First-principles data

## Be3NiTa2(0001) surface in R-3m
r2SCAN meta-GGA results
specific surface energy: 2.68 J m-2

## AlGaP2(11-20) surface in R-3m, 9.6-Å-thick slab
r2SCAN+rVV10 results
specific surface energy: 1.15 J m-2

## NiV(101) surface in P4/nmm, 10.3-Å-thick slab
DFT (PBEsol) results
specific surface energy: 3.24 J m-2

## Ba14LiNa14N6(110) surface in Fm-3m, top layer 2 Ba, then half a plane of Na and 2 Ba
r2SCAN meta-GGA results
specific surface energy: 0.23 J m-2

## YLiH4(101) surface in I41/a
r2SCAN meta-GGA results
specific surface energy: 0.65 J m-2

## Ba3Cr2WO9 in P63/mmc, (10-12) surface, ending in half a plane of Ba over BaO2
r2SCAN+U results
specific surface energy: 1.30 J m-2

## Ta(110) surface in P-421m, top layer 2 Ta, then 2 Ta and 4 Ta
r2SCAN meta-GGA results
specific surface energy: 2.77 J m-2
measured: Ta (Im-3m): mean surface energy 2.5 J/m² (solid-vapor, at the melting point)

## Zn3AuCa(100) surface in I4mm, 6.1-Å-thick slab
HSE06 hybrid DFT results
remark: doubtful: it includes the strain energy of another functional's geometry
specific surface energy: 0.85 J m-2

## Mg5In2Ga in I4/mcm, (001) surface
DFT-LDA results
specific surface energy: 0.67 J m-2

## InAu2Pd(100) surface in I-4m2, 8.2-Å-thick slab
r2SCAN meta-GGA results
specific surface energy: 1.06 J m-2

## CaCu5-type Fe5Th(11-20) surface
r2SCAN meta-GGA results
specific surface energy: 2.01 J m-2

## ZrRuIrGa in F-43m, (100) surface, ending in half a plane of RuIr over ZrGa
r2SCAN meta-GGA results
specific surface energy: 2.49 J m-2

## PtZnO3(0001) surface in R3c
r2SCAN meta-GGA results
remark: may be polar
specific surface energy: 1.71 J m-2

## ZnCo2Ge(110) surface in P4/mmm, 8.0-Å-thick slab
r2SCAN+rVV10 results
specific surface energy: 1.74 J m-2

## layered CoLiO2(0001) surface, spin polarisation off
r2SCAN meta-GGA results
specific surface energy: 1.24 J m-2

## YNi2Zn4 in P42/mnm, (001) surface, 10.1 Å film
MACE-MPA-0 (machine-learned potential) results
specific surface energy: 1.27 J m-2

## CuHfSiAs(103) surface in P4/nmm
r2SCAN+rVV10 results
specific surface energy: 1.73 J m-2

## Bi2AuCa(101) surface in P4/nmm, 12.6-Å-thick slab
PET-MAD-S 1.6 (machine-learned potential) results
specific surface energy: 0.45 J m-2

## RbCON4H(011) surface in P-1, top layer N, then N and N
r2SCAN meta-GGA results
specific surface energy: 0.13 J m-2

## ScOF(10-11) surface in R-3m
r2SCAN+rVV10 results
specific surface energy: 0.93 J m-2

## Co2AlB2 in Cmmm, (010) surface, ending in half a plane of Al over Co
r2SCAN meta-GGA results
specific surface energy: 2.08 J m-2

## MnSmSi(103) surface in P4/nmm, top layer Si, then Sm, Mn and Si
r2SCAN meta-GGA results
specific surface energy: 1.47 J m-2

## SnCu2P2(10-11) surface in P-3m1, 11.8-Å-thick slab
SOGGA results
remark: doubtful: it includes the strain energy of another functional's geometry
specific surface energy: 0.64 J m-2

## AuPb2I7(100) surface in P-1, 4.3-Å-thick slab
DFT (PBEsol) results
specific surface energy: 0.10 J m-2

## AlMg4(011) surface in Immm, top layer Mg, then Mg and Al
r2SCAN meta-GGA results
specific surface energy: 0.87 J m-2

## HfScY2La3BaO12(-212) surface in P-1
r2SCAN meta-GGA results
specific surface energy: 1.18 J m-2

## In3Hg4(10-3) surface in P-1
r2SCAN meta-GGA results
specific surface energy: 0.28 J m-2

## Bi6Mg5CaBa3(401) surface in Cm
r2SCAN meta-GGA results
remark: may be polar
specific surface energy: 0.48 J m-2

## GaIn3P4(110) surface in P-43m
r2SCAN+rVV10 results
specific surface energy: 0.61 J m-2

## Y2Ba3O6(103) surface in I4/mmm, top layer Ba, then 2 O
r2SCAN meta-GGA results
specific surface energy: 0.76 J m-2

## Ga5Mg2(301) surface in I4/mmm
r2SCAN meta-GGA results
specific surface energy: 0.79 J m-2

## natalyite (VNaSi2O6), (110) surface plane, top layer O, then VO
r2SCAN+U results
specific surface energy: 1.01 J m-2